Computed values

CoSrO<sub>3</sub> (C2/c) by HSE06 → highest Co on-site moment magnitude within atom-centered spheres 0.95 Bohr magnetons [expt.: CoSrO3 (cubic perovskite, Pm-3m): ordered moment = 2.1 μB (polycrystal, for Co, electrochemical synthesis)]